crystal & space group & method & remark & result \\
\hline
Cr4BC & I422 & SevenNet-l3i5 (machine-learned potential) & - & cell volume V 110.5 Å³; number of formula units Z 2 \\
BaAuAs & P-6m2 & PET-MAD-S 1.6 (machine-learned potential) & - & conventional cell volume (3 atoms) 83.19 Å³ \\
zinc-blende GeC & F-43m & DFT-LDA & - & cell volume V (Z = 4) 91.48 Å³ \\
D022-ordered CrNi3 & - & MEAM (force field) & not the ground state & conventional cell volume (8 atoms) 88.92 Å³ \\
dilithium metasilicate & Cmc2_1 & r2SCAN meta-GGA & - & unit-cell volume (Z = 4) 234.0 Å³ \\
TiGa2 & Cmmm & r2SCAN meta-GGA & - & unit-cell volume 185.2 Å³; number of atoms in the cell 12 \\
BaPbMo2O8 & I-4 & r2SCAN meta-GGA & - & unit cell volume (Z = 2) 380.4 Å³ \\
HoHfB4 & P6/mmm & r2SCAN meta-GGA & - & cell volume V 64.74 Å³; number of formula units Z 1 \\